crystal  symmetry  theory  average DOS within approximately ±0.2 eV of the Fermi level [states/eV per atom]
Hf2CN  Pmmn, No. 59  r2SCAN+SOC  0.184